formula	space group	case	method	remark	result
CeScSe3	No. 63	-	DFT (r2SCAN)	-	atomic volume 24.9 Å^3/atom
MgHf3N4	Pm-3m	-	DFT (r2SCAN)	-	absolute Raman scattering efficiency of the strongest line 0 ×10⁻⁹ per cm per sr; total Raman efficiency S_tot 0 ×10⁻⁹ per cm per sr
lanthanum aluminum oxide	No. 140	electron carriers	HSE06 with spin–orbit coupling	-	Seebeck coefficient at 300 K and a carrier concentration of 1e+18 cm⁻³ -400 uV/K; Seebeck coefficient at 300 K and a carrier concentration of 1e+19 cm⁻³ -210 uV/K; Seebeck coefficient at 300 K and a carrier concentration of 1e+20 cm⁻³ -65 uV/K
strontium zirconium oxide	No. 63	electron carriers	r2SCAN with spin–orbit coupling	-	Seebeck coefficient at 600 K and a carrier concentration of 1e+18 cm⁻³ -584 uV/K; Seebeck coefficient at 600 K and a carrier concentration of 1e+19 cm⁻³ -388 uV/K; Seebeck coefficient at 600 K and a carrier concentration of 1e+20 cm⁻³ -207 uV/K; Seebeck coefficient at 600 K and a carrier concentration of 1e+21 cm⁻³ -96 uV/K
double perovskite Ba2YSbO6	No. 225	electron carriers	r2SCAN with spin–orbit coupling	-	Seebeck coefficient at 300 K and a carrier concentration of 1e+18 cm⁻³ -389 uV/K; Seebeck coefficient at 300 K and a carrier concentration of 1e+19 cm⁻³ -202 uV/K; Seebeck coefficient at 300 K and a carrier concentration of 1e+20 cm⁻³ -98 uV/K; Seebeck coefficient at 300 K and a carrier concentration of 1e+21 cm⁻³ -40 uV/K
Sr2Mn(PO4)(P2O7)	No. 14	(011) slab, SrO4-terminated, with O beneath	r2SCAN+U	-	surface energy σ 0.62 J/m^2
PbBi2Ta2O9	No. 63	-	DFT (r2SCAN)	-	tantalum electric field gradient (Vzz) -6.65 ×10²¹ V/m²; EFG asymmetry (Ta) 0.39; magnitude of the Ta quadrupole coupling constant 510 MHz; frequency of the uppermost Ta NQR line 108 MHz
InSn3Te4	No. 123	(110) slab	r2SCAN+rVV10	-	surface energy σ 0.33 J/m^2
Ga5NSb4	No. 44	-	revTPSS	doubtful: it includes the strain energy of another functional's geometry	formation energy from the elements 0.01 eV per atom
CsTlCu2Br3Cl	No. 1	-1.2% biaxial strain in the (001) plane	DFT (r2SCAN)	doubtful: two programs disagree under PBEsol	out-of-plane strain normal to (001) 1.474 %
yttrium selenide fluoride	No. 11	H_i center, in the growth that favours it most	r2SCAN with HSE06 band edges	-	formation energy with the Fermi level at midgap 1.85 eV
PtZn3	No. 123	-	DFT (PBEsol)	-	lowest zone-centre optic mode frequency (negative when imaginary) 84.00 cm^-1
Zn6GaAl12	No. 148	-	DFT (r2SCAN)	-	plasma frequency ωp 9.23 eV; √⟨v_F²⟩ 12.4 ×10⁵ m/s; interconnect figure of merit ρλ 7.62 ×10⁻¹⁶ Ω m²; lowest free-carrier plasma energy 9.19 eV; ωp,max 9.32 eV; electrical resistivity times electron mean free path (ρ·λ) for transport along the best axis 7.47 ×10⁻¹⁶ Ω m²
BaSrAuSb	No. 216	-	PBEsol+D3(BJ)	-	atomic volume 30.0 Å^3/atom
Rb2MnO3	No. 63	-	r2SCAN+U	-	DOS effective mass md* of the conduction band 6.8 m0; conduction-band effective DOS at 300 K 4.5e+20 per cm³; CB1–CB2 separation within the CBM spin channel 1.25 eV; hole effective mass mp* 2.8 m0; m*_DOS,h 8.1 m0; valence band effective density of states Nv at 300 K 5.8e+20 per cm³
Fe13Co3	No. 38	-	DFT (r2SCAN)	-	atomic volume 11.5 Å^3/atom